Simulation summary

pyrochlore Lu2Ti2O7 (space group Fd-3m) by r2SCAN -> volume of the unit cell 999.7 Å³, number of atoms in the cell 88
BaRaZrSnO6 (space group No. 216) by PBEsol -> volume of the unit cell 580.9 Å³, number of formula units Z 4, volume per atom 14.52 Å³
OsV2O6 (osmium vanadium oxide) (space group No. 113) by r2SCAN -> volume of the unit cell (18 atoms) 181.4 Å³, volume per atom 10.08 Å³
Al-Ni-Ag compound Al4Ni3Ag (space group No. 166) by EAM (force field) (remark: doubtful: it relaxed to a cell whose proportions differ from the given one's by over 8%) -> volume of the unit cell (hexagonal axes, Z = 3) 355.1 Å³, volume per atom 14.79 Å³
Co3Pd3Ni2 (space group Pmm2) by PBEsol -> volume of the unit cell (8 atoms) 96.85 Å³
SbGa5As6 (space group No. 157) by PBEsol -> volume of the unit cell (12 atoms) 290.8 Å³
Ta-V-Os compound Ta2VOs (space group No. 225) by PBEsol -> volume of the unit cell (16 atoms) 246.9 Å³, volume per atom 15.43 Å³
Ta4SiC2 (space group P63/mmc) by r2SCAN -> volume of the unit cell (14 atoms) 191.8 Å³
Na2LiCoH6 (sodium lithium cobalt hydride) (space group No. 225) by PBEsol -> volume of the unit cell (40 atoms) 339.3 Å³
Mn2Se3 (space group R-3m) by r2SCAN -> volume of the unit cell (hexagonal axes, 15 atoms) 323.4 Å³
HgZn4Te5 (mercury zinc telluride) (space group No. 119) by PBEsol -> volume of the unit cell 583.0 Å³, number of formula units Z 2
Hf3Ge4 (hafnium germanide) (space group No. 63) by r2SCAN -> volume of the unit cell 510.0 Å³, number of formula units Z 4
Ga4Al2N5Sb (space group No. 8) by PET-OMAD-S (machine-learned potential) (remark: doubtful: it relaxed to a cell whose proportions differ from the given one's by over 8%) -> volume of the unit cell (Z = 2) 318.9 Å³
D019 Ti3Al by PBEsol -> volume of the unit cell 128.7 Å³, number of atoms in the cell 8
chalcopyrite ZnGeAs2 (space group No. 122) by r²SCAN+D4 -> volume of the unit cell 356.3 Å³, number of formula units Z 4
delafossite CuScO2 (space group No. 166) by PET-OMAD-S (machine-learned potential) -> volume of the unit cell (hexagonal axes, Z = 3) 150.6 Å³